Rh6BaSb4 (P-6m2) by DFT (r2SCAN) → magnetic moment per formula unit 0.00 μB
NiHgF6 (R-3m) by DFT (r2SCAN) → magnetic moment per formula unit 0.00 μB
Ti2Mo2Rh2C2N (P63mc) by DFT (r2SCAN) → magnetic moment per formula unit 0.00 μB
BeNa3Cl5 (Fm-3m) by r2SCAN+rVV10 → magnetic moment per formula unit 0.00 μB